DFT results

Task: estimate the r2SCAN+rVV10 result for amorphous C55Si33N12 at 2.682 g/cm³ (remark: a learned potential made the glass).
Answer: cell pressure -1.9 GPa